Calculated properties

Formula & Symmetry & Functional & Remark & Result \\
\hline
ScAlTe2H2 & Pmm2 & SevenNet-l3i5 (machine-learned potential) & - & cell volume 112.8 Å³; number of formula units Z 1 \\
PtSr$_{2}$Zn$_{3}$ & No. 69 & DFT (r2SCAN) & - & cell volume 1159 Å³; number of formula units Z 8 \\
AlIn2NP2 & Pm & DFT (r2SCAN) & - & cell volume 237.6 Å³; number of formula units Z 2 \\
Cu$_{9}$Ni & No. 187 & DFT-PBEsol & - & cell volume 112.4 Å³; number of atoms in the cell 10 \\
YAgSSe & Cmm2 & DFT-PBEsol & - & cell volume 354.7 Å³; number of atoms in the cell 16 \\
Al$_{2}$Mg$_{2}$S$_{5}$ & No. 164 & hybrid DFT (HSE06) & - & cell volume 188.5 Å³; number of atoms in the cell 9; volume per atom 20.95 Å³ \\
S$_{3}$Y$_{2}$ & No. 206 & DFT (r2SCAN) & - & cell volume 2050 Å³; number of atoms in the cell 80 \\
IrMgO$_{6}$Sr$_{2}$ & No. 87 & r2SCAN+rVV10 & - & cell volume (20 atoms) 242.8 Å³ \\
GePd$_{2}$ & No. 194 & DFT-PBEsol & - & cell volume 87.81 Å³; number of formula units Z 2; volume per atom 14.64 Å³ \\
wolframite-type MgWO4 & P2/c & r2SCAN+U & - & cell volume 131.2 Å³; number of formula units Z 2; volume per atom 10.93 Å³ \\
Ba2HgSb2 & Cmc21 & DFT (r2SCAN) & - & cell volume 767.0 Å³; number of atoms in the cell 20 \\
Cs3SiF7 & P4/mbm & DFT (r2SCAN) & - & cell volume 420.9 Å³; number of formula units Z 2; volume per atom 19.13 Å³ \\
Bi2O3 & I-43d & DFT (r2SCAN) & - & cell volume (40 atoms) 875.2 Å³; volume per atom 21.88 Å³ \\
LiNbFe2P2 & P4mm & DFT (r2SCAN) & - & cell volume (Z = 1) 78.48 Å³ \\
MnAlB & C2/m & DFT (r2SCAN) & - & cell volume 125.0 Å³; number of formula units Z 4 \\
CaMnS$_{3}$Sr & No. 62 & DFT (r2SCAN) & - & cell volume (24 atoms) 549.1 Å³ \\
Au$_{3}$Ba$_{3}$Sn$_{8}$ & No. 12 & DFT (r2SCAN) & - & cell volume (Z = 2) 835.5 Å³; volume per atom 29.84 Å³ \\
AlHoTi$_{2}$ & No. 2 & DFT (r2SCAN) & - & cell volume (80 atoms) 1590 Å³ \\
CaNOY & No. 123 & DFT (r2SCAN) & - & cell volume (Z = 1) 57.28 Å³ \\
Rh & - & DFT-PBEsol & - & cell volume (4 atoms) 54.49 Å³ \\
H$_{5}$La$_{2}$ & No. 141 & r2SCAN+rVV10 & - & cell volume 350.6 Å³; number of formula units Z 4 \\
NbRu$_{4}$TaTi$_{2}$ & No. 123 & DFT-PBEsol & - & cell volume 118.2 Å³; number of atoms in the cell 8 \\
B$_{4}$CoHfSc$_{2}$ & No. 12 & DFT-PBE & - & cell volume (32 atoms) 407.0 Å³ \\
3C-CSi & No. 216 & DFT (r2SCAN) & - & cell volume 82.64 Å³; number of atoms in the cell 8; volume per atom 10.33 Å³ \\
NiTe$_{2}$ & No. 186 & r2SCAN+rVV10 & - & cell volume 140.0 Å³; number of atoms in the cell 6 \\
Al$_{4}$Au$_{3}$GeLa$_{2}$ & No. 115 & DFT (r2SCAN) & - & cell volume (10 atoms) 206.8 Å³ \\
AlNb$_{3}$Ru$_{4}$ & No. 139 & optB88-vdW & - & cell volume 246.8 Å³; number of formula units Z 2 \\
Ba$_{4}$O$_{6}$Th & No. 167 & DFT (r2SCAN) & - & cell volume (hexagonal axes, Z = 6) 1323 Å³; volume per atom 20.05 Å³ \\
CuLaNiZn & No. 160 & DFT (r2SCAN) & - & cell volume (hexagonal axes) 223.7 Å³; number of formula units Z 3; volume per atom 18.64 Å³ \\
Nb$_{2}$O$_{5}$ & No. 43 & DFT (r2SCAN) & doubtful: it relaxed to a cell whose proportions differ from the given one's by over 8% & cell volume (56 atoms) 1266 Å³ \\
AsPRh$_{3}$ & No. 24 & hybrid DFT (HSE06) & - & cell volume (20 atoms) 286.4 Å³ \\
AgCuZn$_{2}$ & No. 123 & MACE-MPA-0 (machine-learned potential) & - & cell volume (4 atoms) 58.22 Å³ \\